We ran r²SCAN and HSE06 on rhombohedral Al3CrMg2S8 [No. 166] and found that its high-frequency dielectric constant is 5.41, its ionic dielectric constant is 4.41, its refr. index is 2.33, its double refraction is 0.095, its reflectivity below the band gap is 0.159 and its electronic polarizability αe is 37.5 Å³ per formula unit.
We ran HSE06 on Fe2O2(TeO3) [P21/c] and found that its high-frequency dielectric constant is 4.99, its refr. index is 2.23, its double refraction is 0.098, its reflectivity below the band gap is 0.146 and its electronic polarizability αe is 13.8 Å³ per formula unit.
We ran r2SCAN on Ca2Mg5Si8O22F2 [C2/m] and found that its high-frequency dielectric constant is 2.57, its ionic dielectric constant is 3.75, its refr. index is 1.60, its double refraction is 0.025, its reflectivity below the band gap is 0.054 and its electronic polarizability αe is 36.9 Å³ per formula unit. In experiments on Ca2Mg5Si8O22F2 (C2/m), the refractive index is 1.581 (fluor-tremolite, monoclinic, at 589 nm, least principal value).
We ran r2SCAN on orthorhombic AlBa3F9 [No. 62] and found that its high-frequency dielectric constant is 2.28, its refr. index is 1.51, its double refraction is 0.015, its reflectivity below the band gap is 0.041, its electronic polarizability αe is 14.8 Å³ per formula unit and its highest polar LO phonon frequency is 658 cm-1.
When trigonal Se3TeW2 [No. 156] is calculated with HSE06, the high-frequency dielectric constant is 12.1, the refr. index is 3.48, the double refraction is 1.311, the reflectivity below the band gap is 0.307 and the electronic polarizability αe is 24.6 Å³ per formula unit.
We ran HSE06 on trigonal lithium calcium phosphate [No. 159] and found that its high-frequency dielectric constant is 2.59, its refr. index is 1.61, its double refraction is 0.007, its reflectivity below the band gap is 0.055 and its electronic polarizability αe is 6.69 Å³ per formula unit.
We ran r2SCAN on tetragonal rubidium tetraperoxotantalate [No. 121] and found that its high-frequency dielectric constant is 2.61, its ionic dielectric constant is 5.37, its refr. index is 1.62, its double refraction is 0.013, its reflectivity below the band gap is 0.055 and its electronic polarizability αe is 16.8 Å³ per formula unit.
We ran HSE06 on double perovskite LiBa2ReO6 [Fm-3m] and found that its high-frequency dielectric constant is 4.09, its refr. index is 2.02, its double refraction is 0.000, its reflectivity below the band gap is 0.115 and its electronic polarizability αe is 16.2 Å³ per formula unit.
When SrWON2 [Pca21] is calculated with HSE06, the high-frequency dielectric constant is 6.94, the refr. index is 2.63, the double refraction is 0.269, the reflectivity below the band gap is 0.202 and the electronic polarizability αe is 10.3 Å³ per formula unit.
When Ba2(O2)F2 [C2/m] is calculated with HSE06, the high-frequency dielectric constant is 2.59, the refr. index is 1.61, the double refraction is 0.068, the reflectivity below the band gap is 0.055 and the electronic polarizability αe is 9.35 Å³ per formula unit.
When CsTaB2O6 [Pmn21] is calculated with HSE06, the high-frequency dielectric constant is 3.07, the refr. index is 1.75, the double refraction is 0.018, the reflectivity below the band gap is 0.075 and the electronic polarizability αe is 14.2 Å³ per formula unit.
When Zr2Pt2AlSb [I-42d] is calculated with r2SCAN, the high-frequency dielectric constant is 15.8, the ionic dielectric constant is 4.41, the refr. index is 3.98, the double refraction is 0.019, the reflectivity below the band gap is 0.358 and the electronic polarizability αe is 24.8 Å³ per formula unit.
When rhombohedral Ba6Lu2O18W3 [No. 166] is calculated with HSE06, the high-frequency dielectric constant is 4.17, the refr. index is 2.04, the double refraction is 0.050, the reflectivity below the band gap is 0.117 and the electronic polarizability αe is 51.8 Å³ per formula unit.
We ran HSE06 on hexagonal yttrium trihydride [No. 165] and found that its high-frequency dielectric constant is 6.49, its refr. index is 2.55, its double refraction is 0.070, its reflectivity below the band gap is 0.190 and its electronic polarizability αe is 5.91 Å³ per formula unit.
We ran r²SCAN+U and PBEsol+U on trigonal Cl9KW3 [No. 162] and found that its high-frequency dielectric constant is 3.55, its ionic dielectric constant is 2.70, its refr. index is 1.88, its double refraction is 0.022, its reflectivity below the band gap is 0.094 and its electronic polarizability αe is 37.0 Å³ per formula unit.
When monoclinic vanadium pentoxide [No. 14] is calculated with r²SCAN and r²SCAN+rVV10, the high-frequency dielectric constant is 4.37, the ionic dielectric constant is 4.91, the refr. index is 2.09, the double refraction is 0.336, the reflectivity below the band gap is 0.125 and the electronic polarizability αe is 12.4 Å³ per formula unit. As measured, V2O5 (Pmmn) has an electronic permittivity of 4 and a refractive index of 2.42.